At the r²SCAN+rVV10 shifted to the HSE06 gap level, C11H7Cl3N2O (P-1) shows a direct optical absorption onset E_onset at 1 μm⁻¹ of 4.51 eV, a calculated absorption threshold measured from the band-gap energy of 0.20 eV, a direct optical absorption onset E_onset at 10 μm⁻¹ of 4.56 eV, a direct absorption coefficient at 589 nm of 0.00 per μm and an ideal solar cell efficiency η (thickness L = 0.5 μm, direct absorption) of 0.0 %.
According to r²SCAN+rVV10 shifted to the HSE06 gap, Rb3Tm2BiS6 (C2/m) (remark: 4f levels left out) has a direct optical absorption onset E_onset at 1 μm⁻¹ of 3.90 eV, a calculated absorption threshold measured from the band-gap energy of 0.35 eV, a direct optical absorption onset E_onset at 10 μm⁻¹ of 3.97 eV, a direct absorption coefficient at 589 nm of 0.00 per μm and an ideal solar cell efficiency η (thickness L = 0.5 μm, direct absorption) of 0.1 %.
At the r²SCAN shifted to the HSE06 gap level, Rb2BaNb2O7 (C2/m, No. 12) shows a direct optical absorption onset E_onset at 1 μm⁻¹ of 4.29 eV, a calculated absorption threshold measured from the band-gap energy of 1.15 eV, a direct optical absorption onset E_onset at 10 μm⁻¹ of 4.47 eV, a direct absorption coefficient at 589 nm of 0.00 per μm and an ideal solar cell efficiency η (thickness L = 0.5 μm, direct absorption) of 0.2 %.
At the r²SCAN+rVV10 shifted to the HSE06 gap level, C5H2Cl2N4 (P212121, No. 19) shows a direct optical absorption onset E_onset at 1 μm⁻¹ of 4.33 eV, a calculated absorption threshold measured from the band-gap energy of 0.04 eV, a direct optical absorption onset E_onset at 10 μm⁻¹ of 4.53 eV, a direct absorption coefficient at 589 nm of 0.00 per μm and an ideal solar cell efficiency η (thickness L = 0.5 μm, direct absorption) of 0.0 %.
According to r²SCAN+rVV10 shifted to the HSE06 gap, C15H15MnN4O5 (P-1, No. 2) has a direct optical absorption onset E_onset at 1 μm⁻¹ of 4.70 eV, a calculated absorption threshold measured from the band-gap energy of 0.03 eV, a direct optical absorption onset E_onset at 10 μm⁻¹ of 4.72 eV, a direct absorption coefficient at 589 nm of 0.00 per μm and an ideal solar cell efficiency η (thickness L = 0.5 μm, direct absorption) of 0.0 %.
At the r²SCAN+U shifted to the HSE06 gap level, PbV(PO4)2 (C2/m, No. 12) shows a direct optical absorption onset E_onset at 1 μm⁻¹ of 3.82 eV, a calculated absorption threshold measured from the band-gap energy of 0.83 eV, a direct optical absorption onset E_onset at 10 μm⁻¹ of 3.99 eV, a direct absorption coefficient at 589 nm of 0.00 per μm and an ideal solar cell efficiency η (thickness L = 0.5 μm, direct absorption) of 1.4 %.
At the r²SCAN shifted to the HSE06 gap level, NbAsO4 (Pna21, No. 33) shows a direct optical absorption onset E_onset at 1 μm⁻¹ of 4.26 eV, a calculated absorption threshold measured from the band-gap energy of 0.09 eV, a direct optical absorption onset E_onset at 10 μm⁻¹ of 4.38 eV, a direct absorption coefficient at 589 nm of 0.00 per μm and an ideal solar cell efficiency η (thickness L = 0.5 μm, direct absorption) of 0.0 %.
According to r²SCAN shifted to the HSE06 gap, NaCuPO4 (P21/c) has a direct optical absorption onset E_onset at 1 μm⁻¹ of 3.84 eV, a calculated absorption threshold measured from the band-gap energy of 0.10 eV, a direct optical absorption onset E_onset at 10 μm⁻¹ of 4.38 eV, a direct absorption coefficient at 589 nm of 0.00 per μm and an ideal solar cell efficiency η (thickness L = 0.5 μm, direct absorption) of 0.2 %.
According to r²SCAN shifted to the HSE06 gap, double perovskite LiLa2TaO6 has a direct optical absorption onset E_onset at 1 μm⁻¹ of 5.68 eV, a calculated absorption threshold measured from the band-gap energy of 0.04 eV, a direct optical absorption onset E_onset at 10 μm⁻¹ of 5.89 eV, a direct absorption coefficient at 589 nm of 0.00 per μm and an ideal solar cell efficiency η (thickness L = 0.5 μm, direct absorption) of 0.0 %.
At the r²SCAN+U shifted to the HSE06 gap level, MnSbO2(PO4) (Pbcn, No. 60) shows a direct optical absorption onset E_onset at 1 μm⁻¹ of 4.13 eV, a calculated absorption threshold measured from the band-gap energy of 0.95 eV, a direct optical absorption onset E_onset at 10 μm⁻¹ of 5.55 eV, a direct absorption coefficient at 589 nm of 0.00 per μm and an ideal solar cell efficiency η (thickness L = 0.5 μm, direct absorption) of 0.3 %.
According to r²SCAN+U+rVV10 shifted to the HSE06 gap, TlPbMnCl5 (C2/c, No. 15) has a direct optical absorption onset E_onset at 1 μm⁻¹ of 4.78 eV, a calculated absorption threshold measured from the band-gap energy of 0.19 eV, a direct optical absorption onset E_onset at 10 μm⁻¹ of 4.93 eV, a direct absorption coefficient at 589 nm of 0.00 per μm and an ideal solar cell efficiency η (thickness L = 0.5 μm, direct absorption) of 0.0 %.
At the r²SCAN shifted to the HSE06 gap level, Ba2As2O7 (P-1) shows a direct optical absorption onset E_onset at 1 μm⁻¹ of 6.06 eV, a calculated absorption threshold measured from the band-gap energy of 0.47 eV, a direct optical absorption onset E_onset at 10 μm⁻¹ of 6.71 eV, a direct absorption coefficient at 589 nm of 0.00 per μm and an ideal solar cell efficiency η (thickness L = 0.5 μm, direct absorption) of 0.0 %.
According to r²SCAN shifted to the HSE06 gap, scheelite-type NaTmMo2O8 (I-4, No. 82) (remark: 4f levels left out) has a direct optical absorption onset E_onset at 1 μm⁻¹ of 4.65 eV, a calculated absorption threshold measured from the band-gap energy of 0.10 eV, a direct optical absorption onset E_onset at 10 μm⁻¹ of 5.09 eV, a direct absorption coefficient at 589 nm of 0.00 per μm and an ideal solar cell efficiency η (thickness L = 0.5 μm, direct absorption) of 0.0 %.
At the r²SCAN shifted to the HSE06 gap level, boralsilite (Al16Si2B6O37) shows a direct optical absorption onset E_onset at 1 μm⁻¹ of 7.65 eV, a calculated absorption threshold measured from the band-gap energy of 1.35 eV, a direct optical absorption onset E_onset at 10 μm⁻¹ of 8.88 eV, a direct absorption coefficient at 589 nm of 0.00 per μm and an ideal solar cell efficiency η (thickness L = 0.5 μm, direct absorption) of 0.0 %.
According to r²SCAN shifted to the HSE06 gap, Na3Ir(NO2)6 (R-3m) has a direct optical absorption onset E_onset at 1 μm⁻¹ of 4.55 eV, a calculated absorption threshold measured from the band-gap energy of 0.13 eV, a direct optical absorption onset E_onset at 10 μm⁻¹ of 4.93 eV, a direct absorption coefficient at 589 nm of 0.00 per μm and an ideal solar cell efficiency η (thickness L = 0.5 μm, direct absorption) of 0.0 %.
According to r²SCAN shifted to the HSE06 gap, lanthanum sulfofluoride (P63/mmc, No. 194) has a direct optical absorption onset E_onset at 1 μm⁻¹ of 3.11 eV, a calculated absorption threshold measured from the band-gap energy of 0.19 eV, a direct optical absorption onset E_onset at 10 μm⁻¹ of 4.21 eV, a direct absorption coefficient at 589 nm of 0.00 per μm and an ideal solar cell efficiency η (thickness L = 0.5 μm, direct absorption) of 3.9 %.